First-principles data

1. TaTe4I (P-1): r²SCAN with independent particles and HSE06's gap, at long wavelengths IPA birefringence Δn(0) in the static limit 0.737, index of refraction n(λ → ∞) at the independent-particle level 4.12